{"compound": "Ag1 Cu1 Hf1 Mg1 Te4", "space_group": "I-4", "method": "HSE06", "remark": "doubtful: it includes the strain energy of another functional's geometry", "enthalpy of mixing ΔH_mix from the I-42m end members MgCu2HfTe4 and MgAg2HfTe4 [meV/atom]": -1.440}